First-principles data

| crystal | symmetry | system | functional | surface energy σ [J/m2] |
|---|---|---|---|---|
| tetragonal ThRu2Ge2(103) surface | I4/mmm | - | r2SCAN+rVV10 | 1.81 |
| zinc-blende GeSi(110) surface | - | - | r2SCAN | 1.44 |
| tetragonal CuZn7Sn8As16(213) surface | I-4 | - | r2SCAN | 0.74 |
| NaVO2(SeO4)·H2O | P21/c | (010) surface | r2SCAN | 0.28 |
| tetragonal Fe9Sn(130) surface | P4/m | - | r2SCAN | 2.03 |
| cubic BaReO3(100) surface | Pm-3m | - | r2SCAN | 1.53 |
| Er2SeS2 | Immm | (010) surface | r2SCAN+rVV10 | 0.64 |
| MgCd2ZnSe4 | I-4 | (103) surface | r2SCAN+rVV10 | 0.70 |